Task: estimate the PBEsol+DMFT result for CoNi₃Se₄ [P4̄3m, #215].
Answer: largest lasting magnetic moment of any d shell in the paramagnetic regime 0.481 Bohr magnetons, maximum instantaneous local moment of a d shell 1.567 Bohr magnetons and m*/m_band 1.476

Q: What does DFT (r2SCAN) give for Sc₂Zn₃Ge₃ [Pmmm, #47]?
A: The mean atomic volume is 16.7 Å^3/atom.

Task: estimate the r²SCAN+rVV10 result for Li2PaSnCl8 [P-1].
Answer: calculated E_g^dir 1.24 eV and calculated band gap with SOC 1.06 eV

Q: What does the study of a defect (r²SCAN+rVV10, along one configuration coordinate) give for N on O's site in ilmenite-type ZnTiO3 [R-3]?
A: The acceptor emission bandwidth at RT is 0.66 eV and the Huang-Rhys factor of the defect is 16.9.

Q: What does PET-OMat-S (machine-learned potential) give for Sc₆Au₄AlIn [I4/mmm, #139]?
A: The min. optical phonon freq. at Γ (imag. as negative) is 29.14 cm^-1.

Q: What does r²SCAN+rVV10 give for Y₂PbTe [P4/mmm, #123]?
A: The shear modulus μ is 33 GPa and the Young's modulus is 83 GPa.

Task: estimate the DFT-PBEsol result for a neutral Al vacancy in Ba2MgAl2As4 [C2/m] (36-atom cell, from the pure elements).
Answer: formation energy E_f 1.91 eV

Q: What does r²SCAN with spin–orbit coupling give for RbAg3GeS4 [P21/m]?
A: The spin splitting of the valence band is 0.00 meV, the k-linear spin-splitting coefficient of the valence band is 0.00 eV Å, the SOC-induced conduction-band spin splitting is 0.00 meV and the spin-splitting strength α in the conduction band is 0.00 eV Å.

Q: What does DFT (r2SCAN) give for MnPdPt [Pnma, #62]?
A: The maximum local magnetic moment is 4.09 Bohr magnetons, the net magnetization is 0.00 T, the magnitude of the spin polarisation P at the Fermi energy is 0.00 % and the energy of the lowest non-ferromagnetic order relative to the ferromagnetic state is -140 meV per magnetic atom.

When NaBiO3 (R-3) is measured, the density is 6.5 g/cm³ (given as relative density).
Q: What does DFT (r2SCAN) give for NaBiO₃ [Pnma, #62]?
A: The density is 7.20 g cm⁻³, the energy relative to the most stable decomposition products is 33 meV/atom and the cohesive energy of the solid is 3.62 eV/atom.

Task: estimate the DFT (r2SCAN) result for Ti₄WC₄N [R3̄m, #166].
Answer: ħω_p (intraband, unscreened) 4.85 eV, lowest principal unscreened plasma frequency 4.75 eV, lowest plasmon excitation energy 23.68 eV, solar absorptivity of the opaque material 46 %, luminous transmittance of a 10 nm thick film 43 % and width of the hyperbolic frequency range 0.00 eV

Task: estimate the DFT-PBEsol result for Ti₂W₄MnCo [P4̄m2, #115] (1 + 1 superlattice).
Answer: calculated bandgap energy 0.00 eV

Q: What does r²SCAN+rVV10 give for Ca₃BiSb [Pmmn, #59]?
A: The hull distance is 23 meV/atom, the cohesive energy of the solid is 3.51 eV/atom, the density is 4.49 g cm⁻³ and the formation energy with SOC is -1.103 eV/atom.

Q: What does DFT (r2SCAN) give for a (110) slab of K₂IrCl₂Br₄ [C2/m, #12] (11.5 Å film)?
A: The calculated bandgap energy is 0.00 eV.

Q: What does DFT (r2SCAN) give for TiMo4Cr [C2/m]?
A: The mean atomic volume is 15.0 Å^3/atom.

Q: What does DFT (r2SCAN) give for Ti₅IrZn₂ [I4/mmm, #139]?
A: The enthalpy of formation is -0.40 eV/atom.